{"compound": "VInMgCl6", "space_group": "P312", "method": "MS-B86bl", "mean density of states in a window of roughly ±0.2 eV centred on EF [states/eV per atom]": 0.455, "spin polarization near EF [%]": 99.19, "maximum site-projected spin moment [μB]": 2.081}
{"compound": "IrErSi3", "space_group": "I4mm", "system": "uniaxial strain ε = +1.6% along [001]", "method": "MGGAC", "mean density of states in a window of roughly ±0.2 eV centred on EF [states/eV per atom]": 1.088, "spin polarization near EF [%]": -80.22, "maximum site-projected spin moment [μB]": 2.626}
{"compound": "Nb2Ti", "space_group": "Cmcm", "system": "(100)-plane biaxial strain: +2%", "method": "r2SCAN", "mean density of states in a window of roughly ±0.2 eV centred on EF [states/eV per atom]": 1.485, "E(ε) − E(0) [meV per atom]": 7.608, "half-trace of the in-plane stress tensor (compression negative) [GPa]": 3.370}
{"compound": "W6NbTa", "space_group": "Cmmm", "method": "LDA", "remark": "doubtful", "mean density of states in a window of roughly ±0.2 eV centred on EF [states/eV per atom]": 0.349}
{"compound": "PdTa", "space_group": "P4/nmm", "system": "uniaxial strain ε = -1.6% along [100]", "method": "r2SCAN", "mean density of states in a window of roughly ±0.2 eV centred on EF [states/eV per atom]": 0.518, "average Fermi velocity [10⁵ m/s]": 4.695, "E(ε) − E(0) [meV per atom]": 1.437, "uniaxial normal stress (compression negative) [GPa]": -1.815}
{"compound": "V2La2B3", "space_group": "C2/m", "system": "in the unit cell of La2V2C3", "method": "r2SCAN", "mean density of states in a window of roughly ±0.2 eV centred on EF [states/eV per atom]": 0.587}
{"compound": "Ni2Fe7", "space_group": "P-3m1", "method": "r2SCAN", "mean density of states in a window of roughly ±0.2 eV centred on EF [states/eV per atom]": 0.623, "spin polarization near EF [%]": -54.96, "maximum site-projected spin moment [μB]": 3.026}
{"compound": "Sn2Rh2Sr", "space_group": "I4/mmm", "system": "in the unit cell of SrAg2Sn2", "method": "WC", "mean density of states in a window of roughly ±0.2 eV centred on EF [states/eV per atom]": 0.783}
{"compound": "TiCuZn", "space_group": "P4mm", "method": "r²SCAN+rVV10", "mean density of states in a window of roughly ±0.2 eV centred on EF [states/eV per atom]": 0.880}
{"compound": "CuLi4Si", "space_group": "P4/mmm", "method": "PBEsol", "mean density of states in a window of roughly ±0.2 eV centred on EF [states/eV per atom]": 0.319, "direction-averaged Drude plasma frequency [eV]": 3.690, "ωp (basal plane) [eV]": 4.223, "intraband plasma energy for polarisation parallel to the c axis [eV]": 2.279, "direction-averaged ρλ [10⁻¹⁶ Ω m²]": 19.94, "basal-plane resistivity scaling figure of merit (ρ0λ) [10⁻¹⁶ Ω m²]": 15.39}
{"compound": "Al2In2N3As", "space_group": "Pmm2", "method": "LDA", "mean density of states in a window of roughly ±0.2 eV centred on EF [states/eV per atom]": 0.118}
{"compound": "Ni2BaP2", "space_group": "I4/mmm", "system": "external pressure of 1.5 GPa", "method": "PBEsol", "mean density of states in a window of roughly ±0.2 eV centred on EF [states/eV per atom]": 0.727}
{"compound": "CoHf5", "space_group": "Cmmm", "method": "r2SCAN", "mean density of states in a window of roughly ±0.2 eV centred on EF [states/eV per atom]": 0.981}
{"compound": "NiCoMoSi6", "space_group": "Imm2", "method": "r2SCAN", "mean density of states in a window of roughly ±0.2 eV centred on EF [states/eV per atom]": 0.268}
{"compound": "Ge3TeSSe4", "space_group": "P3m1", "system": "in the unit cell of Pt3TeSSe4", "method": "r²SCAN+D3(BJ)", "mean density of states in a window of roughly ±0.2 eV centred on EF [states/eV per atom]": 0.335}
{"compound": "In2AgNi2", "system": "thin film exposing the (11-20) face, approximately 9 Å thick, with Au on the outermost Ag sites", "method": "BEEF-vdW", "remark": "doubtful", "mean density of states in a window of roughly ±0.2 eV centred on EF [states/eV per atom]": 0.603}
{"compound": "kotulskite (PdTe)", "space_group": "P63/mmc", "system": "-0.75% uniaxial strain along [0001]", "method": "HISS", "mean density of states in a window of roughly ±0.2 eV centred on EF [states/eV per atom]": 0.374, "E(ε) − E(0) [meV per atom]": 0.431, "uniaxial normal stress (compression negative) [GPa]": -0.880}
{"compound": "Al4CuMg", "space_group": "C2/m", "system": "in the unit cell of MgAgAl4", "method": "HSE06", "mean density of states in a window of roughly ±0.2 eV centred on EF [states/eV per atom]": 0.296}
{"compound": "Al4NPSb2", "space_group": "Pm", "method": "r2SCAN", "mean density of states in a window of roughly ±0.2 eV centred on EF [states/eV per atom]": 0.100}
{"compound": "ZnCa3O", "space_group": "Pm-3m", "method": "r²SCAN+rVV10", "mean density of states in a window of roughly ±0.2 eV centred on EF [states/eV per atom]": 0.557}
{"compound": "Ni2WTi3", "space_group": "P4/mmm", "method": "r2SCAN", "mean density of states in a window of roughly ±0.2 eV centred on EF [states/eV per atom]": 1.085, "direction-averaged Drude plasma frequency [eV]": 4.505, "ωp (basal plane) [eV]": 4.798, "intraband plasma energy for polarisation parallel to the c axis [eV]": 3.855, "direction-averaged ρλ [10⁻¹⁶ Ω m²]": 8.381, "basal-plane resistivity scaling figure of merit (ρ0λ) [10⁻¹⁶ Ω m²]": 7.000}
{"compound": "SnFe2Ti", "space_group": "Fm-3m", "system": "in the unit cell of TiRu2Sn", "method": "WC", "remark": "doubtful", "mean density of states in a window of roughly ±0.2 eV centred on EF [states/eV per atom]": 1.228, "average Fermi velocity [10⁵ m/s]": 2.193, "spin polarization near EF [%]": -36.85, "maximum site-projected spin moment [μB]": 1.614}
{"compound": "NiCd", "space_group": "R-3m", "method": "PBEsol", "mean density of states in a window of roughly ±0.2 eV centred on EF [states/eV per atom]": 0.869, "direction-averaged Drude plasma frequency [eV]": 4.559, "ωp (basal plane) [eV]": 4.404, "intraband plasma energy for polarisation parallel to the c axis [eV]": 4.855, "direction-averaged ρλ [10⁻¹⁶ Ω m²]": 9.068, "basal-plane resistivity scaling figure of merit (ρ0λ) [10⁻¹⁶ Ω m²]": 9.087}
{"compound": "In2CoSc3", "space_group": "P4/mmm", "system": "external pressure of 5 GPa", "method": "r2SCAN", "mean density of states in a window of roughly ±0.2 eV centred on EF [states/eV per atom]": 0.370, "spin polarization near EF [%]": -15.38}